Ca3Al2(SO4)(OH)2F8·2H2O (space group C2/c, monoclinic) by r2SCAN meta-GGA -> unit-cell volume (Z = 4) 1188 Å³
AlAsIn3P3 (space group Amm2, orthorhombic) by PET-OMat-S (machine-learned potential) -> unit-cell volume 330.9 Å³, number of formula units Z 2
bismuth ruthenium oxide pyrochlore by PET-OMat-S+D3(BJ) (machine-learned potential) -> unit-cell volume (Z = 8) 1100 Å³, volume per atom 12.50 Å³
Ga2La3Ru (space group Pnma, orthorhombic) by r2SCAN meta-GGA -> unit-cell volume (24 atoms) 645.8 Å³
CaRhSn (space group P4/nmm, tetragonal) by HSE12s -> unit-cell volume 139.0 Å³, number of formula units Z 2
Cs5GdS4 (space group P42/nmc) by DFT (PBE) -> unit-cell volume 1085 Å³, number of atoms in the cell 20
RbTe2O6 (space group Fd-3m) by r2SCAN meta-GGA -> unit-cell volume 1126 Å³, number of atoms in the cell 72
Suzuki-type Cl8MnNa6 by MACE-MPA-0 (machine-learned potential) -> unit-cell volume 1464 Å³, number of formula units Z 4, volume per atom 24.40 Å³
GeO2Pb (space group P4/nmm, tetragonal) by DFT-LDA -> unit-cell volume (Z = 2) 129.0 Å³, volume per atom 16.13 Å³
SnTe4V (space group P-6m2, hexagonal) by r2SCAN+rVV10 -> unit-cell volume (6 atoms) 173.1 Å³
ordered La4N2S1.5Se1.5 (space group Pm, monoclinic) by DFT (PBEsol) -> unit-cell volume (18 atoms) 438.8 Å³
Er2NiBi2 (space group P-4m2) by DFT-LDA -> unit-cell volume 119.9 Å³, number of formula units Z 1, volume per atom 23.99 Å³
HfTi2Zn3 (space group P4/mmm, tetragonal) by r2SCAN meta-GGA -> unit-cell volume 96.09 Å³, number of formula units Z 1, volume per atom 16.02 Å³
In2MoO6 (space group P42/mnm) by CHGNet 0.3.0 (machine-learned potential) -> unit-cell volume (Z = 2) 230.9 Å³, volume per atom 12.83 Å³
Al2CuSe4 (space group R-3m, rhombohedral) by rev-vdW-DF2 -> unit-cell volume (hexagonal axes, Z = 3) 480.9 Å³
TiRu2Ni3Al4 (space group P4mm) by SevenNet-0 (machine-learned potential) -> unit-cell volume (Z = 1) 130.0 Å³